GdBi2O4Br (P4/mmm) by r2SCAN (remark: without LO-TO splitting) => top zone-centre optical mode 534 cm^-1
Cd4HgS3Te2 (Cm, monoclinic) by MACE-MPA-0 (machine-learned potential) (remark: without LO-TO splitting) => top zone-centre optical mode 252 cm^-1
Hg3NBr3 (Pm, monoclinic) by SOGGA (remark: without LO-TO splitting) => top zone-centre optical mode 535 cm^-1
Mn5VO8 (C2/m, monoclinic) by r2SCAN+U (remark: has imaginary modes; without LO-TO splitting) => top zone-centre optical mode 833 cm^-1
Mg3Ga2O6 (R3m, rhombohedral), (0001) biaxial strain, ε = -2.4% by PBEsol (remark: without LO-TO splitting) => top zone-centre optical mode 711 cm^-1
SrBiTeO6 (P-31c) by r2SCAN (remark: has imaginary modes; without LO-TO splitting) => top zone-centre optical mode 665 cm^-1
Ti4IrAg (P4/mmm) by r2SCAN (remark: without LO-TO splitting) => top zone-centre optical mode 348 cm^-1
Ca2MnO3 (Immm) by HSE06 (remark: without LO-TO splitting) => top zone-centre optical mode 696 cm^-1